First-principles data

Task: estimate the DFT (r2SCAN) result for a (100)-oriented TbCu4Ag surface (#216) (terminated by half a layer of Cu over Ag).
Answer: E<sub>vac</sub> − E<sub>F</sub> 4.2 eV

Q: What does DFT-LDA give for a (101) slab of tetragonal Zr<sub>2</sub>Co<sub>2</sub>Au (P4/mbm) (10.3 Å film)?
A: The E<sub>vac</sub> − E<sub>F</sub> is 3.9 eV.

Q: What does r2SCAN+rVV10 give for a (110) slab of tetragonal Co<sub>3</sub>Pt<sub>4</sub>Cu (P4/mmm) (3.8 Å film)?
A: The E<sub>vac</sub> − E<sub>F</sub> is 5.2 eV.

Q: What does hybrid DFT (HSE06) give for the (010) surface of SrAu3Sn3 (Pmmn) (11.2 Å film)?
A: The E<sub>vac</sub> − E<sub>F</sub> is 4.0 eV.

Q: What does DFT (r2SCAN) give for the (111) surface of Co8NiGe (Cmmm)?
A: The E<sub>vac</sub> − E<sub>F</sub> is 4.4 eV.

Q: What does DFT (r2SCAN) give for a (211) slab of Heusler Rh<sub>2</sub>MnGe?
A: The E<sub>vac</sub> − E<sub>F</sub> is 4.2 eV.

Q: What does DFT (r2SCAN) give for a (110) slab of A15 V<sub>3</sub>Al (top layer a half-occupied layer of V, then 2 Al)?
A: The E<sub>vac</sub> − E<sub>F</sub> is 4.0 eV.

Task: estimate the r2SCAN+rVV10 result for a (101) slab of orthorhombic Zr<sub>3</sub>BeP<sub>2</sub> (Pnma).
Answer: E<sub>vac</sub> − E<sub>F</sub> 3.5 eV

Task: estimate the DFT (r2SCAN) result for a (311) slab of cubic LiRu<sub>2</sub>Si (Fm-3m).
Answer: E<sub>vac</sub> − E<sub>F</sub> 3.4 eV

Task: estimate the DFT (r2SCAN) result for a (0001) slab of rhombohedral Mg<sub>2</sub>Ni<sub>3</sub>Ga (R-3m) (top layer Mg, then 3 Ni).
Answer: E<sub>vac</sub> − E<sub>F</sub> 3.2 eV

Task: estimate the r2SCAN+SOC result for a (110) slab of tetragonal Sc<sub>2</sub>PdAu (P4/mmm) (4.7 Å film).
Answer: E<sub>vac</sub> − E<sub>F</sub> 3.5 eV

Q: What does r2SCAN+rVV10 give for a (110)-oriented ZnCr2Te4 surface (#227) (terminated by ZnCrTe2 over Te)?
A: The E<sub>vac</sub> − E<sub>F</sub> is 4.9 eV.

Task: estimate the DFT (r2SCAN) result for a (110) slab of orthorhombic CaGa (Cmcm) (top layer Ca, then Ga).
Answer: E<sub>vac</sub> − E<sub>F</sub> 2.5 eV

Q: What does DFT (r2SCAN) give for the (010) surface of CaPrNi2O6 (Pmn21)?
A: The E<sub>vac</sub> − E<sub>F</sub> is 6.3 eV.

Q: What does DFT (r2SCAN) give for a (211) slab of CuAl2-type Ta<sub>2</sub>Ni (I4/mcm) (no spin)?
A: The E<sub>vac</sub> − E<sub>F</sub> is 4.5 eV.

Task: estimate the r2SCAN+rVV10 result for a (001) slab of tetragonal CaSnP (P4/nmm) (top layer Ca, then P).
Answer: E<sub>vac</sub> − E<sub>F</sub> 3.3 eV

Task: estimate the DFT (r2SCAN) result for a (013) slab of orthorhombic FeCoSi (Pnma).
Answer: E<sub>vac</sub> − E<sub>F</sub> 4.8 eV

Task: estimate the DFT (r2SCAN) result for a (015) slab of orthorhombic NbPd<sub>2</sub> (Immm).
Answer: E<sub>vac</sub> − E<sub>F</sub> 4.5 eV

Task: estimate the DFT (r2SCAN) result for a (111) slab of cubic Pd<sub>3</sub>In (Pm-3m) (top layer Pd<sub>3</sub>In, then Pd<sub>3</sub>In).
Answer: E<sub>vac</sub> − E<sub>F</sub> 4.8 eV

Q: What does DFT (r2SCAN) give for the (001) surface of TiW (Pmmn) (ending in Ti over Ti)?
A: The E<sub>vac</sub> − E<sub>F</sub> is 4.3 eV.

Task: estimate the DFT (PBEsol) result for the (110) surface of ScZrRuCo (F-43m) (4.5 Å film).
Answer: E<sub>vac</sub> − E<sub>F</sub> 3.9 eV

Task: estimate the DFT (r2SCAN) result for a (111) slab of orthorhombic LaNiC<sub>2</sub> (Amm2) (top layer C, then C and La).
Answer: E<sub>vac</sub> − E<sub>F</sub> 2.7 eV

Q: What does DFT (r2SCAN) give for a (001) slab of tetragonal CoZn<sub>2</sub>Al<sub>6</sub> (I4/mmm) (no spin)?
A: The E<sub>vac</sub> − E<sub>F</sub> is 4.5 eV.

Q: What does DFT (r2SCAN) give for the (10-10) surface of ScCo6Ge6 (P-62m) (ending in 2 Ge over 2 Co)?
A: The E<sub>vac</sub> − E<sub>F</sub> is 4.8 eV.

Task: estimate the DFT (r2SCAN) result for a (10-11) slab of hexagonal Y<sub>10</sub>Ge<sub>3</sub>Sb<sub>3</sub> (P-62m) (top layer a half-occupied layer of Y, then Ge).
Answer: E<sub>vac</sub> − E<sub>F</sub> 3.1 eV

Q: What does DFT (r2SCAN) give for a (11-23) slab of rhombohedral Sr<sub>2</sub>Rh<sub>3</sub>Zn (R-3m)?
A: The E<sub>vac</sub> − E<sub>F</sub> is 3.0 eV.

Task: estimate the DFT (r2SCAN) result for a (001) slab of orthorhombic Co<sub>2</sub>Ge (Pnma) (top layer Co, then Ge).
Answer: E<sub>vac</sub> − E<sub>F</sub> 4.6 eV

Task: estimate the DFT (r2SCAN) result for a (112) slab of tetragonal LaAgIn<sub>5</sub> (P4/mmm) (top layer 2 In, then LaAgIn).
Answer: E<sub>vac</sub> − E<sub>F</sub> 3.9 eV

Q: What does DFT (r2SCAN) give for a (001) slab of monoclinic Zr<sub>2</sub>Ti<sub>2</sub>C<sub>3</sub> (C2/m)?
A: The E<sub>vac</sub> − E<sub>F</sub> is 3.4 eV.

Q: What does hybrid DFT (HSE06) give for a (101) slab of tetragonal TiNb<sub>2</sub>Ga<sub>4</sub> (I4/mmm) (8.4 Å film)?
A: The E<sub>vac</sub> − E<sub>F</sub> is 4.5 eV.

Q: What does DFT (r2SCAN) give for a (001) slab of monoclinic Ni<sub>3</sub>Cu (C2/m) (top layer Ni, then Ni and Ni)?
A: The E<sub>vac</sub> − E<sub>F</sub> is 4.6 eV.

Q: What does DFT (r2SCAN) give for the (101) surface of Sc3P2 (Pnma) (ending in P (out of Sc2P) over 2 Sc (out of Sc2P) and ScP)?
A: The E<sub>vac</sub> − E<sub>F</sub> is 3.5 eV.